Simulation summary

We ran r2SCAN with HSE06 band edges on Ga vacancy in CaGa2S4 (Fddd) (site 32h at 0.09 0.3 0.25, in the growth that favours it most) (remark: further charges may be stable) and found that its formation energy with Fermi level at valence band top (charge -3) is 8.10 eV. We ran r2SCAN with HSE06 band edges on interstitial H in RbH2PO3 (P21/c) (in equilibrium with the phases into which the crystal would decompose) and found that its formation energy with Fermi level at valence band top (charge +1) is -2.74 eV and its formation energy with Fermi level at valence band top (charge 0) is 1.89 eV. When a substitutional fluorine impurity at the sulfur site in ScCuBaS3 (Cmcm) (site 4c at 0 0.94 0.25, in the growth that favours it most) is calculated with r2SCAN with HSE06 band edges, the formation energy with Fermi level at valence band top (charge +1) is 0.33 eV and the formation energy with Fermi level at valence band top (charge 0) is 2.07 eV. We ran r2SCAN+rVV10 with HSE06 band edges on F on Te's site in Cs2Te2 (Pbam) (in the growth that favours it most) and found that its formation energy with Fermi level at valence band top (charge +1) is 1.08 eV, its formation energy with Fermi level at valence band top (charge 0) is 1.12 eV and its formation energy with Fermi level at valence band top (charge -1) is 1.91 eV. We ran r2SCAN with HSE06 band edges on a substitutional chlorine impurity at the oxygen site in Ga4BaO7 (Pmn21) (site 4b at 0.13 0.72 0.86, in the growth that favours it most) (remark: further charges may be stable) and found that its formation energy with Fermi level at valence band top (charge +1) is -2.22 eV and its formation energy with Fermi level at valence band top (charge -1) is 6.84 eV. When a substitutional nitrogen impurity at the oxygen site in Ag2CaO4 (I41/a) (in equilibrium with the phases into which the crystal would decompose) is calculated with r2SCAN with HSE06 band edges, the formation energy with Fermi level at valence band top (charge +2) is 2.18 eV, the formation energy with Fermi level at valence band top (charge +1) is 3.14 eV, the formation energy with Fermi level at valence band top (charge 0) is 4.31 eV and the formation energy with Fermi level at valence band top (charge -1) is 6.83 eV. When a substitutional iron impurity at the copper site in GaCuTeSe (Cc) (in the growth that favours it most) is calculated with r2SCAN+rVV10 with HSE06 band edges, the formation energy with Fermi level at valence band top (charge +1) is 0.07 eV, the formation energy with Fermi level at valence band top (charge 0) is 0.68 eV and the formation energy with Fermi level at valence band top (charge -1) is 2.71 eV. When a substitutional sulfur impurity at the oxygen site in PtP2O6 (Pmna) (site 8i at 0.11 0.26 0.83, in the growth that favours it most) is calculated with r2SCAN with HSE06 band edges, the formation energy with Fermi level at valence band top (charge +1) is 1.46 eV and the formation energy with Fermi level at valence band top (charge 0) is 1.97 eV. We ran r2SCAN+rVV10 with HSE06 band edges on a mercury vacancy in ordered Mg0.25Hg0.25Cd0.5S (I-42m) (in the growth that favours it most) (remark: further charges may be stable) and found that its formation energy with Fermi level at valence band top (charge +4) is 1.42 eV, its formation energy with Fermi level at valence band top (charge +3) is 1.51 eV, its formation energy with Fermi level at valence band top (charge +2) is 1.45 eV, its formation energy with Fermi level at valence band top (charge 0) is 2.83 eV, its formation energy with Fermi level at valence band top (charge -1) is 3.40 eV and its formation energy with Fermi level at valence band top (charge -2) is 4.63 eV. When a barium vacancy in hexagonal antiperovskite Ba3SbN (in the growth that favours it most) is calculated with r2SCAN+rVV10 with HSE06 band edges, the formation energy with Fermi level at valence band top (charge +1) is 1.60 eV and the formation energy with Fermi level at valence band top (charge -2) is 2.71 eV. We ran r2SCAN with HSE06 band edges on a substitutional nickel impurity at the arsenic site in silver thioarsenate (Pmn21) (in the growth that favours it most) and found that its formation energy with Fermi level at valence band top (charge +3) is 2.04 eV, its formation energy with Fermi level at valence band top (charge +2) is 1.88 eV, its formation energy with Fermi level at valence band top (charge +1) is 1.39 eV, its formation energy with Fermi level at valence band top (charge 0) is 1.88 eV, its formation energy with Fermi level at valence band top (charge -1) is 2.80 eV and its formation energy with Fermi level at valence band top (charge -2) is 4.17 eV. We ran r2SCAN with HSE06 band edges on antisite silicon on the beryllium sublattice in BeAg2SiSe4 (I-4) (in the growth that favours it most) and found that its formation energy with Fermi level at valence band top (charge +2) is -0.61 eV, its formation energy with Fermi level at valence band top (charge +1) is 0.94 eV, its formation energy with Fermi level at valence band top (charge 0) is 1.85 eV, its formation energy with Fermi level at valence band top (charge -1) is 4.37 eV and its formation energy with Fermi level at valence band top (charge -2) is 6.79 eV. We ran r2SCAN+rVV10 with HSE06 band edges on Li on Cd's site in Cd8Te7Se (F-43m) (site 16e at 0.62 0.62 0.62, in the growth that favours it most) and found that its formation energy with Fermi level at valence band top (charge +1) is 1.32 eV, its formation energy with Fermi level at valence band top (charge 0) is 0.96 eV and its formation energy with Fermi level at valence band top (charge -1) is 1.04 eV. When a barium self-interstitial in orthorhombic Cu2BaSe2 (in the growth that favours it most) is calculated with r2SCAN with HSE06 band edges (remark: further charges may be stable), the formation energy with Fermi level at valence band top (charge +2) is 4.43 eV, the formation energy with Fermi level at valence band top (charge +1) is 5.97 eV and the formation energy with Fermi level at valence band top (charge 0) is 7.36 eV. We ran r2SCAN with HSE06 band edges on a fluorine self-interstitial in Au2MgF8 (P21/c) (in the growth that favours it most) and found that its formation energy with Fermi level at valence band top (charge 0) is 1.82 eV and its formation energy with Fermi level at valence band top (charge -1) is 4.29 eV. When an antimony vacancy in RhSbP (P21/c) (in the growth that favours it most) is calculated with r2SCAN with HSE06 band edges (remark: further charges may be stable), the formation energy with Fermi level at valence band top (charge +3) is 3.13 eV, the formation energy with Fermi level at valence band top (charge 0) is 2.94 eV and the formation energy with Fermi level at valence band top (charge -1) is 3.48 eV. We ran r2SCAN+rVV10 with HSE06 band edges on a selenium vacancy in Ge3As2Se6 (R-3m) (site 6c at 0 0 0.19, in the growth that favours it most) (remark: further charges may be stable) and found that its formation energy with Fermi level at valence band top (charge +2) is 0.33 eV, its formation energy with Fermi level at valence band top (charge +1) is 0.56 eV and its formation energy with Fermi level at valence band top (charge 0) is 0.39 eV. When a hydrogen interstitial in AlZnAgF6 (P-31c) (in the growth that favours it most) is calculated with r2SCAN with HSE06 band edges, the formation energy with Fermi level at valence band top (charge +1) is -0.42 eV, the formation energy with Fermi level at valence band top (charge 0) is 3.13 eV and the formation energy with Fermi level at valence band top (charge -1) is 5.49 eV. When a substitutional sulfur impurity at the nitrogen site in Zn4P6ON12 (I-43m) (in equilibrium with the phases into which the crystal would decompose) is calculated with r2SCAN with HSE06 band edges (remark: further charges may be stable), the formation energy with Fermi level at valence band top (charge +1) is 2.59 eV, the formation energy with Fermi level at valence band top (charge 0) is 6.40 eV and the formation energy with Fermi level at valence band top (charge -1) is 10.18 eV. When a selenium vacancy in Al2TeSe2 (I41md) (in the growth that favours it most) is calculated with r2SCAN+rVV10 with HSE06 band edges, the formation energy with Fermi level at valence band top (charge +2) is -0.01 eV, the formation energy with Fermi level at valence band top (charge +1) is 1.71 eV, the formation energy with Fermi level at valence band top (charge 0) is 1.74 eV, the formation energy with Fermi level at valence band top (charge -1) is 3.76 eV and the formation energy with Fermi level at valence band top (charge -2) is 6.37 eV. We ran r2SCAN+rVV10 with HSE06 band edges on a substitutional tin impurity at the bismuth site in Bi2Ca2Se5 (P-3m1) (in the growth that favours it most) and found that its formation energy with Fermi level at valence band top (charge +1) is -0.01 eV, its formation energy with Fermi level at valence band top (charge 0) is 0.48 eV and its formation energy with Fermi level at valence band top (charge -1) is 1.12 eV. We ran r2SCAN with HSE06 band edges on Li on Ca's site in NaCa2IO6 (P21/c) (in equilibrium with the phases into which the crystal would decompose) (remark: further charges may be stable) and found that its formation energy with Fermi level at valence band top (charge +1) is 2.79 eV, its formation energy with Fermi level at valence band top (charge 0) is 1.97 eV and its formation energy with Fermi level at valence band top (charge -1) is 3.58 eV. When an oxygen vacancy in Ag2La2O2TeSe (P4mm) (in the growth that favours it most) is calculated with r2SCAN with HSE06 band edges (remark: further charges may be stable), the formation energy with Fermi level at valence band top (charge +2) is 0.51 eV, the formation energy with Fermi level at valence band top (charge +1) is 1.36 eV and the formation energy with Fermi level at valence band top (charge 0) is 3.16 eV. When Li on Mg's site in post-perovskite MgGeO3 (Cmcm) (in the growth that favours it most) is calculated with r2SCAN with HSE06 band edges (remark: further charges may be stable), the formation energy with Fermi level at valence band top (charge 0) is 1.02 eV and the formation energy with Fermi level at valence band top (charge -1) is 2.36 eV.